Computed values

ordered Mg0.5Zn0.5Ni2O4 (C2/m, monoclinic)
functional: r2SCAN+U shifted to the HSE06 gap
refractive index at 589 nm (at 11° from c): 2.39
refractive index at 589 nm (at 25° from a): 2.57
refractive index at 589 nm (along b): 2.76

Tl2PtBrCl3 (Amm2, orthorhombic)
functional: r2SCAN+rVV10 shifted to the HSE06 gap
refractive index at 589 nm (along a): 2.01
refractive index at 589 nm (along b): 2.13
refractive index at 589 nm (along c): 2.12

RaDyAgTe3 (Cmcm)
functional: r2SCAN+rVV10 shifted to the HSE06 gap
refractive index at 589 nm (along a): 3.15
refractive index at 589 nm (along b): 3.12
refractive index at 589 nm (along c): 3.16

Ag2VO(P2O7) (P21/c, monoclinic)
functional: r2SCAN+U shifted to the HSE06 gap
refractive index at 589 nm (at 31° from c): 1.82
refractive index at 589 nm (at 40° from a): 1.92
refractive index at 589 nm (along b): 1.94

Rb3Ce2YS6 (C2/m, monoclinic)
functional: r2SCAN+rVV10 shifted to the HSE06 gap
refractive index at 589 nm (perpendicular to the ab plane): 1.98
refractive index at 589 nm (along b): 2.08
refractive index at 589 nm (along a): 2.08

Ba2YCu2CoO7 (Pmmm)
functional: r2SCAN+U shifted to the HSE06 gap
refractive index at 589 nm (along a): 3.11
refractive index at 589 nm (along b): 3.46
refractive index at 589 nm (along c): 2.92

solid ethanol (C2H6O) (Pc, monoclinic)
functional: r2SCAN+rVV10 shifted to the HSE06 gap
refractive index at 589 nm (at 25° from a): 1.51
refractive index at 589 nm (along b): 1.52
refractive index at 589 nm (at 11° from c): 1.52

Tl6MoO12 (R-3)
functional: r2SCAN shifted to the HSE06 gap
refractive index at 589 nm (across c): 2.91
refractive index at 589 nm (along c): 2.82